* orthorhombic TiTa$_2$Pt (Ama2, no. 40): r2SCAN field gradient Vzz (Ti) 0.89 ×10²¹ V/m², field gradient's asymmetry (Ti) 0.93, quadrupole coupling size (Ti) 5.34 MHz, highest NQR line (Ti) 1.04 MHz
* orthorhombic La$_2$CrSbO$_7$ (Imma, no. 74): r2SCAN+SOC orbital moments (spins along a, Cr) -0.032 μB, orbital moments (spins along c, Cr) -0.030 μB